crystal & space group & theory & remark & result \\
\hline
1T-PtSe2 & P-3m1 & PBE+D3(BJ) & - & conventional cell volume (Z = 1) 59.35 Å³ \\
trigonal Se & P3_121 & LDA & - & cell volume V 68.34 Å³; number of atoms in the cell 3 \\
triclinic ZnIn2Se2S2 & P1 & r²SCAN+rVV10 & - & unit cell volume 176.5 Å³; number of atoms in the cell 7; volume per atom 25.21 Å³ \\
monoclinic InGa3Al3P7 & Cm & PET-OMAD-S (machine-learned potential) & - & unit cell volume 586.5 Å³; number of atoms in the cell 28 \\
BaTaSbO6 & P312 & HSE & - & volume of the unit cell (Z = 1) 142.1 Å³ \\
tetragonal ZnAl2Se4 & I-4 & r²SCAN & - & cell volume (14 atoms) 338.6 Å³ \\
cubic Cu2ZnMn3O8 & P4_332 & HSE06+D3 & - & unit cell volume 559.4 Å³; number of formula units Z 4; volume per atom 9.990 Å³ \\
tetragonal Ba5CaGa2O2 & I4/mmm & r²SCAN+D4 & - & volume of the unit cell 600.3 Å³; number of atoms in the cell 20; volume per atom 30.02 Å³ \\
hexagonal CeB2 & P6/mmm & r²SCAN & - & volume of the unit cell (3 atoms) 37.02 Å³ \\
rhombohedral CdZnTe2 & R3m & LDA & - & cell volume V (hexagonal axes) 355.1 Å³; number of formula units Z 3; volume per atom 29.59 Å³ \\
ZnCdAl & P4mm & GGA-PBEsol & - & unit cell volume (3 atoms) 54.24 Å³ \\
orthorhombic K2CuAs & Cmcm & GGA-PBE & - & unit cell volume (16 atoms) 461.2 Å³ \\
CsCl-type MgRh & Pm-3m & r²SCAN & - & unit-cell volume 29.52 Å³; number of atoms in the cell 2 \\
Nb2Al3 & C2/m & GGA-PBEsol & - & unit cell volume 163.4 Å³; number of atoms in the cell 10 \\
monoclinic Sc4Pt2CuZn & C2/m & PET-OMAD-S (machine-learned potential) & - & unit cell volume (16 atoms) 273.9 Å³ \\
Sc2Au2Ga & P4/mbm & r²SCAN & - & cell volume (Z = 2) 193.9 Å³; volume per atom 19.39 Å³ \\
La2FeAlO6 & I4/m & HISS & not the ground state & unit cell volume (Z = 2) 226.9 Å³; volume per atom 11.34 Å³ \\
YHf2In4 & I4/mmm & r²SCAN+rVV10 & - & volume of the unit cell (Z = 2) 324.4 Å³ \\
monoclinic Mg2Ge2PAs3 & C2 & vdW-DF-cx & - & unit cell volume 395.6 Å³; number of atoms in the cell 16 \\
monoclinic C10H8BrN3O2 & P2_1/m & MACE-MPA-0+D3(BJ) (machine-learned potential) & - & volume of the conventional unit cell (Z = 2) 556.4 Å³; volume per atom 11.59 Å³ \\
tetragonal Hf2N & P4_2/mnm & GGA-PBEsol & - & unit-cell volume (6 atoms) 90.44 Å³; volume per atom 15.07 Å³ \\
CaC2 & P42/mnm & r²SCAN & - & unit cell volume (Z = 2) 103.8 Å³ \\
orthorhombic Co6HfTiNbSi6 & Fmm2 & PET-OMat-S (machine-learned potential) & - & volume of the unit cell 781.9 Å³; number of atoms in the cell 60 \\
RbNaMg2P2 & P4mm & BEEF-vdW & - & volume of the unit cell 154.6 Å³; number of formula units Z 1 \\
galena (PbS) & - & rev-vdW-DF2 & - & unit cell volume 211.9 Å³; number of formula units Z 4 \\
orthorhombic Fe6Pt5Ni & Immm & r²SCAN & - & unit cell volume (Z = 2) 324.3 Å³; volume per atom 13.51 Å³ \\
orthorhombic TiSiO4 & Cmmm & LDA & - & unit-cell volume 107.1 Å³; number of atoms in the cell 12; volume per atom 8.923 Å³ \\
rhombohedral ZnTlGaO4 & R3m & PET-MAD-S 1.6+D3(BJ) (machine-learned potential) & - & volume of the conventional unit cell (hexagonal axes) 254.5 Å³; number of formula units Z 3 \\
CsCl-type MgAu & - & EAM (force field) & - & volume of the conventional unit cell (2 atoms) 38.17 Å³; volume per atom 19.09 Å³ \\
Sr16Cu7MoO28 & P1 & r²SCAN+U & - & cell volume V 745.7 Å³; number of formula units Z 1 \\
monoclinic LaY2Sc3O9 & Cm & r²SCAN & - & conventional cell volume (30 atoms) 388.4 Å³; volume per atom 12.95 Å³ \\
Sc7Ga2Te2 & C2/m & GGA-PBEsol & - & conventional cell volume 961.4 Å³; number of atoms in the cell 44 \\